[r²SCAN] orthorhombic YPb2 (space group Cmcm): compression modulus = 56 GPa
[r²SCAN+rVV10] rock-salt KCl (space group Fm-3m): splitting of the top two valence bands = 0.00 eV
[r²SCAN] monoclinic Mg18Al11 (space group Cm): N(EF) = 0.30 per eV per atom
[r²SCAN] tetragonal CaAgSn2 (space group I4/mmm): imaginary part of the interband dielectric function at 0.5 eV = 96, imaginary part of the interband dielectric function at 0.75 eV = 120, imaginary part of the interband dielectric function at 1 eV = 83, imaginary part of the interband dielectric function at 1.25 eV = 58, imaginary part of the interband dielectric function at 1.5 eV = 37, imaginary part of the interband dielectric function at 2 eV = 19
[r²SCAN] rhombohedral Li12UN6 (space group R-3): shortest Li–N distance = 2.01 Å, shortest U–N distance = 2.23 Å
[TASK] orthorhombic GaS (space group Pnma): computed bandgap = 2.84 eV; vs experimental value: GaS (phase not stated): band gap = 2.53 eV (single crystal, 298 K, indirect)
[r²SCAN+U] monoclinic Zn2CrWO6 (space group P2_1/c): Nv at room temperature = 1.6e+20 per cm³, valence-band separation Ev1 − Ev2 within the VBM spin channel = 0.00 eV, absolute energy difference between the majority- and minority-spin VBMs = 1.91 eV
[HSE06] trigonal Ca2O(OH)2 (space group P-3m1): computed bandgap = 5.66 eV